| Crystal | System | Theory | Remark | Triple acceptor level (3−/2−) above Ev [eV] |
|---|---|---|---|---|
| baddeleyite-type HfO₂ | W_{Hf}–Hᵢ | r2SCAN | some electrons of W_Hf–H_i(-2) may be the host's own; some electrons of W_Hf–H_i(-3) may be the host's own | 4.36 |